Computed values

ordered Mg<sub>0.6</sub>Hg<sub>0.4</sub>Se<sub>0.2</sub>Te<sub>0.8</sub> (Cm)
functional: DFT (PBEsol)
unit cell volume (20 atoms): 647.7 Å³
volume per atom: 32.39 Å³

AsCuMg (P4/nmm)
functional: rMS-RPBEl
unit-cell volume (6 atoms): 99.80 Å³

CsRbCdBe2O4 (Cm)
functional: DFT (PBEsol)
volume of the unit cell (18 atoms): 251.9 Å³
volume per atom: 14.00 Å³

PS<sub>4</sub>Zr<sub>3</sub> (C2/m)
functional: DFT (r2SCAN)
conventional cell volume (Z = 2): 362.1 Å³
volume per atom: 22.63 Å³

ordered Ba<sub>2</sub>Sn<sub>0.5</sub>Si<sub>0.5</sub>Te<sub>4</sub> (Pm)
functional: MACE-MPA-0 (machine-learned potential)
cell volume V: 557.0 Å³
number of atoms in the cell: 14
volume per atom: 39.79 Å³

Ge<sub>2</sub>HgO<sub>6</sub>Zn (C2/c)
functional: DFT (r2SCAN)
unit cell volume: 507.6 Å³
number of formula units Z: 4

CrMg<sub>2</sub>O<sub>11</sub>V<sub>3</sub> (P-1)
functional: r2SCAN+U
unit cell volume (34 atoms): 410.4 Å³
volume per atom: 12.07 Å³

Cu<sub>3</sub>Se<sub>4</sub>V (P-43m)
functional: DFT (r2SCAN)
volume of the unit cell: 174.2 Å³
number of formula units Z: 1
volume per atom: 21.78 Å³